Q: What does LDA give for GaS$_8$V$_4$ (space group F$\bar{4}$3m, cubic)?
A: The unit cell volume (Z = 4) is 835.6 Å³.

Q: What does rev-vdW-DF2 give for MoPt$_2$Se$_4$Te$_2$ (space group Cm, monoclinic)?
A: The unit cell volume is 408.3 Å³ and the number of atoms in the cell is 18.

Q: What does PBE give for GeNi$_2$Si (space group Pmc2$_1$, orthorhombic)?
A: The unit cell volume is 104.3 Å³ and the number of formula units Z is 2.

Q: What does r²SCAN+D3(BJ) give for Br$_3$Hf$_2$ISe$_4$ (space group P1, triclinic)?
A: The unit-cell volume is 286.4 Å³, the number of formula units Z is 1 and the volume per atom is 28.64 Å³.